formula, space group, system, method, remark, workfunction [eV]
vanadium gallium nitride (V₃Ga₂N), #213, (110) surface, r2SCAN+rVV10, -, 4.46
Pt-In compound PtIn₂, #225, (211) surface, r2SCAN+rVV10, -, 4.31
(110) β1-Ni₃Si surface, -, half a plane of NiSi termination above 2 Ni, r2SCAN, -, 4.78
strontium platinum arsenide (SrPt₂As₂), #14, "(010) surface, thickness t = 6.7 Å", HSE06, -, 3.96
Ca-Hg compound CaHg₂, #191, "(112̄0) surface, thickness t = 4.9 Å", HSEsol, -, 3.47
potassium tungsten sulfide (K₂W₃S₄), #221, (110) surface, r2SCAN, -, 3.21
strontium silver aluminum silicide (SrAgAl₂Si), #44, "(010) surface, thickness t = 6.6 Å", vdW-DF-C09, -, 3.37
Fe-Pt compound Fe₇Pt₆, #166, (101̄7) surface, r2SCAN, -, 4.62
molybdenum gallium oxide (MoGaO₄), #109, "(110) surface, thickness t = 6.9 Å", optB88-vdW, doubtful, 5.27
Sc-Al compound Sc₂Al, #194, (101̄2) surface, r2SCAN, -, 3.68
V5SiC2, I4/mcm, "(001) surface, ending in Si over 2 V", r2SCAN, -, 4.99
lanthanum tin selenide (LaSnSe), #139, "(100) surface, thickness t = 6.3 Å", PBEsol, -, 3.91
vanadium boride (VB₂), -, "(101̄1) slab, thickness t ≈ 8 Å", r2SCAN, -, 4.60
Y-Ga-Al compound Y₃Ga₉Al₂, #71, "(001) surface, Y termination above 2 Ga", r2SCAN, -, 3.86
barium palladium antimonide (BaPd₂Sb₂), -, "(100) slab, ca. 7 Å thick, outermost palladium exchanged for platinum", optB88-vdW, -, 3.86
lanthanum palladium gallium silicide (LaPdGa₂Si), #44, "(100) surface, thickness t = 12.5 Å", r2SCAN+SOC, -, 3.94
magnesium iridium antimonide (Mg₂Ir₃Sb), #164, "(101̄0) surface, thickness t = 7.7 Å", PBEsol, -, 4.23
Ti-Rh-Cu-Sn compound TiRhCuSn, #216, "(110) surface, thickness t = 4.4 Å", r2SCAN, -, 4.42
niobium phosphide (NbP), #109, "(001) surface, P termination above Nb", r2SCAN, -, 5.54
(100) Heusler GaMnCo₂ surface, -, 2 Co termination above MnGa, r2SCAN, -, 4.15
Sc-Pt-Cd compound ScPtCd, #63, (010) surface, r2SCAN, -, 3.62
radium niobium oxide (RaNbO₃), #221, (110) surface, r2SCAN, -, 2.88
scandium niobium carbide (Sc₆Nb₃C₈), #162, (21̄1̄1) surface, r2SCAN, -, 2.71
Ru-Co-Ni-Al compound RuCo₂Ni₂Al₅, #38, "(010) surface, thickness t = 8.0 Å", HSE06, doubtful, 4.66
Sr-Mg compound SrMg₄, #87, "(100) surface, thickness t = 10.8 Å", vdW-DF-cx, "doubtful: the cells may differ in a second way, such as a distortion that only some of them made, so their differences needn't come from the stated change", 1.76
(001) Ge₃SbSe₆ surface, #11, Se termination above Se and Ge, r2SCAN+rVV10, -, 4.95
Y-Hf-Rh compound Y₄HfRh₅, #123, "(110) surface, thickness t = 4.7 Å", r2SCAN+D3(BJ), -, 3.39
Mn2Al13, P-1, "(011) surface, ending in Al over 2 Al", r2SCAN, -, 4.24
(001) MoSi2-type Al₂Os surface, -, thickness t = 8.3 Å, LDA, -, 3.10
(100) γ-AlTi surface, #123, -, r2SCAN, -, 4.40
hafnium silicide (HfSi), #63, (101) surface, r2SCAN, -, 4.22
Y-Nb-Ru compound Y₃NbRu₄, #123, "(110) surface, thickness t = 9.3 Å", HISS, -, 3.70